Formula & Symmetry & Functional & Result \\
\hline
trigonal InAuPdSn & P3m1 & PBEsol & volume of the unit cell (Z = 1) 83.18 Å³ \\
hexagonal Hf₂ZrMo₃N₆ & P6̄2m & PET-OMat-S (machine-learned potential) & volume of the unit cell (12 atoms) 131.9 Å³; volume per atom 10.99 Å³ \\
trigonal Ga₂NP & P3m1 & PBEsol+D3(BJ) & volume of the unit cell (Z = 2) 124.6 Å³; volume per atom 15.57 Å³ \\
orthorhombic Nb₅WPtAl & Pmm2 & r²SCAN & volume of the unit cell 135.8 Å³; number of formula units Z 1 \\
orthorhombic Sc₂Se₃ & Immm & PBEsol & volume of the unit cell (Z = 2) 310.6 Å³ \\
cubic Sr₂MgWO₆ & - & AM05 & volume of the unit cell (40 atoms) 496.0 Å³; volume per atom 12.40 Å³ \\
rhombohedral Ga₂YB₂N₅ & R3m & PET-MAD-S 1.6 (machine-learned potential) & volume of the unit cell (hexagonal axes, 30 atoms) 308.0 Å³ \\
MnFe2GeN & I4/mcm & r²SCAN & volume of the unit cell (20 atoms) 236.2 Å³; volume per atom 11.81 Å³ \\